Calculated properties

## SnTe2Se6 (C2/m), at T = 300 K
r²SCAN+rVV10 results
median free path (heat carriers): 34 nm
median speed (heat carriers): 1.9 km/s
median lifetime (heat carriers): 18 ps

## TiF4 (titanium tetrafluoride) (P-1)
r²SCAN+rVV10 results
electrons per atom (filled shells, Ti 3d): 1.8
band centre from the valence band top (filled shells, Ti 3d): -2.27 eV
electrons per atom (filled shells, F 2p): 5.5
band centre from the valence band top (filled shells, F 2p): -1.33 eV

## CaMgAu4 (C2/m)
DFT-r2SCAN results
interband ε2 (0.5 eV): 42
interband ε2 (0.75 eV): 32
interband ε2 (1 eV): 24
interband ε2 (1.25 eV): 18
interband ε2 (1.5 eV): 17
interband ε2 (2 eV): 18

## Li2MnCl4 (Imma)
r²SCAN+U results
electron mass (along b): 0.94 m_e
electron mass (along a): 6.4 m_e

## AgCuSb (F-43m)
DFT-r2SCAN results
remark: without LO-TO splitting
top optical phonon: 175 cm⁻¹

## D023 MnPd3 (I4/mmm)
DFT-r2SCAN results
rms displacement along one axis at 0 K (Mn): 0.044 Å
rms displacement along one axis at 0 K (Pd): 0.036 Å

## SrCa2CdBr8 (P2/m)
DFT-HSE06 results
calculated band gap: 4.5 eV

## C12H24Br2FeN24O6 (P-1)
r²SCAN+rVV10 shifted to the HSE06 gap results
refractive index at long wavelengths: 1.90
electronic permittivity: 3.61
refractive index at 589 nm: 1.93
birefringence at long wavelengths: 0.506
birefringence at 589 nm: 0.645
onset of direct absorption at 1 per μm: 1.91 eV